Simulation summary

crystal	functional	remark	result
Ag(001) on Mo2N(100) (anti-anatase structure)	r2SCAN+rVV10	-	ideal work of separation 2.29 J/m²; work of adhesion (lesser of the work of separation and twice the metal surface energy) 2.29 J/m²; equilibrium contact angle 40 degrees; interfacial separation 2.29 Å
bcc Nb(110)/monoclinic AlNbO₄(001)	r2SCAN+rVV10	this method failed a lab check: work of separation	ideal work of separation 1.77 J/m²
cubic RbBr(110)/orthorhombic Ca₂SnO₄(101)	r2SCAN+rVV10	-	ideal work of separation 0.598 J/m²; shortest interatomic distance across the interface 2.68 Å; interfacial dipole energy -0.0988 eV
R3m MoS2(0001) on P4/nmm LaCuOSe(102)	r2SCAN+rVV10	-	ideal work of separation 0.477 J/m²; shortest interatomic distance across the interface 2.42 Å; interfacial dipole energy 0.711 eV
Al(001) on ScB2(10−11) (aluminium diboride structure)	r2SCAN+rVV10	-	ideal work of separation 2.69 J/m²; work of adhesion (lesser of the work of separation and twice the metal surface energy) 2.39 J/m²; equilibrium contact angle 0 degrees; interfacial separation 1.75 Å
hexagonal WC(101̄1)/hexagonal MnAs(101̄0)	r2SCAN+rVV10	-	ideal work of separation 2.33 J/m²; shortest interatomic distance across the interface 2.19 Å; contact potential difference V_CPD -0.617 eV
P4/nmm BaHfN2(001) on P-421m BaS3(100)	r2SCAN+rVV10	-	ideal work of separation 0.407 J/m²; shortest interatomic distance across the interface 3.14 Å; interfacial dipole energy -1.50 eV
fcc Cu(100)/tetragonal Ni₂B(211)	r2SCAN+rVV10	-	ideal work of separation 3.59 J/m²; shortest interatomic distance across the interface 2.06 Å; contact potential difference V_CPD -0.67 eV